According to rigid-ion Morse (force field), GeTiO₄ (C222₁) (remark: doubtful) has a unit cell volume (24 atoms) of 528.5 Å³ and a volume per atom of 22.02 Å³.
At the r²SCAN level, Mn₅Fe₂ (C2/c) shows a unit cell volume of 372.7 Å³, a number of atoms in the cell of 28 and a volume per atom of 13.31 Å³.